First-principles data

V14WMo in Cmmm, #65
functional: DFT-r2SCAN
volume of the conventional unit cell: 438.1 Å³
number of formula units Z: 2